Computed values

| crystal | space group | functional | result |
|---|---|---|---|
| TiYAl2O6 | P4/mmm | PBEsol | volume of the conventional unit cell 96.08 Å³; number of formula units Z 1 |
| Ge2Si | C2/m | AM05 | cell volume V 264.5 Å³; number of formula units Z 4 |
| RbCdBiF6 | P312 | mBEEF | unit cell volume 186.1 Å³; number of atoms in the cell 9 |
| Nb3W17 | R3m | r2SCAN | cell volume (hexagonal axes, 60 atoms) 967.8 Å³ |
| CaY6Au | P-6m2 | PET-OMAD-S (machine-learned potential) | unit cell volume 227.3 Å³; number of formula units Z 1 |
| TaIrO4 | C2/m | r2SCAN+D3(BJ)-ATM | volume of the conventional unit cell 315.7 Å³; number of atoms in the cell 24 |
| CsCl-type HfPd | - | r2SCAN | unit cell volume (Z = 1) 36.06 Å³ |
| Hf2SiGe3N8 | C2/m | PBEsol | unit cell volume 303.9 Å³; number of formula units Z 2 |
| BiCrO4 | P21/c | r2SCAN+U+rVV10 | cell volume 323.3 Å³; number of atoms in the cell 24; volume per atom 13.47 Å³ |
| Fe13Si3 | Pm-3m | r2SCAN | cell volume V (16 atoms) 181.4 Å³; volume per atom 11.34 Å³ |
| Sr4MgAg | P4/mmm | PBEsol | volume of the unit cell (Z = 1) 228.8 Å³ |
| BiZn(OH)Te2·5H2O | Cm | optB86b-vdW | unit cell volume 582.5 Å³; number of atoms in the cell 42 |
| MnCoB8 | P2/m | PBE | cell volume V (Z = 1) 72.31 Å³ |
| ZnPTeO5F | P21 | r2SCAN+D4 | unit cell volume (18 atoms) 219.4 Å³ |
| InAlO2 | I-42d | HSE06 | volume of the conventional unit cell 240.2 Å³; number of atoms in the cell 16 |
| In3GaP4 | P-43m | PBE | unit-cell volume 199.6 Å³; number of formula units Z 1 |
| hcp aluminium | P63/mmc | PET-MAD-S 1.6 (machine-learned potential) | conventional cell volume (2 atoms) 32.01 Å³ |
| Ta4NbC5 | C2/m | PET-OMAD-S (machine-learned potential) | unit-cell volume 219.2 Å³; number of atoms in the cell 20; volume per atom 10.96 Å³ |
| TaIr2Au | Immm | HSE06 | volume of the unit cell (Z = 2) 123.9 Å³; volume per atom 15.49 Å³ |
| LiI (lithium iodide) | Cmcm | r2SCAN+rVV10 | conventional cell volume 237.3 Å³; number of atoms in the cell 8 |
| MoN | P63/mmc | PBE | unit cell volume (8 atoms) 80.84 Å³ |
| Pb2SeS | R-3m | r2SCAN+rVV10 | volume of the conventional unit cell (hexagonal axes) 330.8 Å³; number of formula units Z 3 |
| Sc2S2BrI | Pmm2 | rVV10 | conventional cell volume 165.4 Å³; number of formula units Z 1 |
| Na3O(N3) | I4/mcm | r2SCAN | volume of the conventional unit cell 394.2 Å³; number of atoms in the cell 28; volume per atom 14.08 Å³ |
| Cs4Fe3CoF12 | R-3m | PBE+U | unit cell volume (hexagonal axes) 1034 Å³; number of formula units Z 3; volume per atom 17.23 Å³ |
| SrSc2S4 | I422 | r2SCAN | cell volume 367.6 Å³; number of atoms in the cell 14 |
| fcc copper | - | r2SCAN+D3(BJ) | unit cell volume (4 atoms) 45.21 Å³ |
| In2SnTe5 | P1 | HISS | volume of the conventional unit cell 321.5 Å³; number of formula units Z 1 |
| NbIrNiZn | I-4m2 | SevenNet-l3i5 (machine-learned potential) | volume of the unit cell 114.9 Å³; number of formula units Z 2 |
| C40 chromium disilicide | P6222 | optB88-vdW | cell volume V (9 atoms) 108.0 Å³ |
| RbLiCuBr4 | I-4m2 | PET-OMat-S (machine-learned potential) | unit cell volume (14 atoms) 510.9 Å³ |
| NbZrC | P3m1 | r2SCAN | unit cell volume (Z = 1) 46.36 Å³ |